Computed values

Ba2ScPt4Ga3 (space group P-4m2) by r2SCAN => partial DOS of Ba 5d states at EF per eV and Ba atom 0.56, partial DOS of Sc 3d states at EF per eV and Sc atom 0.77, partial DOS of Pt 5d states at EF per eV and Pt atom 0.30, partial DOS of Ga 4s states at EF per eV and Ga atom 0.069, partial DOS of Ga 4p states at EF per eV and Ga atom 0.56
Y2FeNi3Ge4 (space group P-4m2) by r2SCAN => electronic density of states at the Fermi level N(EF) 0.40 per eV per atom